| compound | symmetry | case | functional | result | measured |
|---|---|---|---|---|---|
| rock salt TiC | - | - | PBEsol | density of states within about 0.4 eV of the Fermi energy 0.160 states/eV per atom; modulus of rigidity (Hill average) 187.7 GPa; VRH-averaged elastic modulus E 456.9 GPa; elastic stiffness constant C11 554.1 GPa; elastic stiffness constant C12 126.5 GPa; elastic stiffness constant C44 172.1 GPa | shear modulus 186 GPa (face centered cubic), Young's modulus 450 GPa (fcc), C11 500 GPa (cubic, single crystal, 298 K), C12 113 GPa (cubic, single crystal, 298 K), C44 178 GPa (halite, single crystal) |
| ZnGaAsTe | Pmm2 | - | r2SCAN+rVV10 | magnetization M 0.0 μ_B/atom | - |
| cubic LaH2 | - | biaxial ε_∥ = +1%, (001) plane | PBE | lowest q = 0 optical phonon frequency ν_opt (minus sign if imaginary) 788.8 1/cm | - |
| BaSnN2 | I-42d | - | r2SCAN | ρ 6.36 g/cc; energy above the convex hull of competing phases 82 meV per atom; cohesion energy 4.16 eV/atom | - |
| Li2SnO3 | C2/m | - | r2SCAN | magnetization M 0.0 μ_B/atom | - |
| Cd2TlAsTe | P3m1 | - | r2SCANh | cell volume per atom 30 Å3/atom | - |
| Ba2N | R-3m | - | PBE | density of states within about 0.2 eV of the Fermi energy 0.651 states/eV per atom; average band velocity magnitude at E_F 2.777 10⁵ m/s | - |
| HfSnGeSi3N8 | Pm | - | PBE | electron effective mass m* 0.37 m_0 | - |